Simulation summary

| Crystal | Space group | Functional | Average distance from the Sb site to its 4 nearest neighbors [Å] |
|---|---|---|---|
| ordered BeSiP1.5Sb0.5 | C2 | HSE06 | 2.448 |